First-principles data

At the PET-OMat-S (machine-learned potential) level, HfFeGa<sub>5</sub> (P4/mmm, #123) shows a unit cell volume (7 atoms) of 113.5 Å³.

At the vdW-DF-C09 level, zinc-blende InN shows a cell volume V (Z = 4) of 127.6 Å³ and a volume per atom of 15.95 Å³.

According to GGA-PBE, InAlAsSb (P3m1, #156) has a conventional cell volume (4 atoms) of 119.4 Å³ and a volume per atom of 29.85 Å³.

At the GGA-PBEsol level, BeAu<sub>2</sub>SiTe<sub>4</sub> (I-42m, #121) shows a unit-cell volume (16 atoms) of 435.0 Å³.

According to EAM (force field), alpha-Ti (P63/mmc) has a volume of the conventional unit cell (2 atoms) of 35.73 Å³.

At the r²SCAN level, BaGe2 (Pnma) shows a volume of the conventional unit cell (Z = 8) of 751.2 Å³ and a volume per atom of 31.30 Å³.

According to HSE06, HfTa3 (Fm-3m) has a unit cell volume of 304.2 Å³, a number of formula units Z of 4 and a volume per atom of 19.01 Å³.

At the GGA-PBE level, NiRu (P4/mmm) shows a unit cell volume of 24.74 Å³, a number of formula units Z of 1 and a volume per atom of 12.37 Å³.

According to rSCAN, Co<sub>7</sub>Si<sub>4</sub> (P-6m2, #187) (remark: doubtful) has a conventional cell volume of 123.7 Å³ and a number of formula units Z of 1.

According to LDA, Mg4SeSTe2 (I-4) has a unit-cell volume of 439.8 Å³, a number of atoms in the cell of 16 and a volume per atom of 27.49 Å³.

At the GGA-PBEsol level, wurtzite InAs shows a cell volume V of 112.9 Å³ and a number of formula units Z of 2.

According to r²SCAN, InAl2P2As (I-4m2) has a unit cell volume (Z = 2) of 275.3 Å³.

At the r²SCAN level, MgCd<sub>2</sub>Zn<sub>3</sub>Se<sub>6</sub> (P3m1, #156) shows a unit cell volume (12 atoms) of 303.3 Å³.

At the HSE06 level, HgAs<sub>2</sub>O<sub>6</sub> (P-31m, #162) shows a cell volume (Z = 1) of 103.0 Å³.

According to r²SCAN, Cs2WO4 (Pnma) has a cell volume V of 657.2 Å³, a number of atoms in the cell of 28 and a volume per atom of 23.47 Å³.

At the LDA level, Ga<sub>2</sub>TeSe<sub>4</sub> (C2/m, #12) shows a volume of the unit cell (14 atoms) of 348.7 Å³.